Computed values

We ran diffusion Monte Carlo on cohesion (with LDA's fixed nodes) on P3O6F3 in R3m and found that its diffusion Monte Carlo cohesive energy is 4.76 eV atom⁻¹.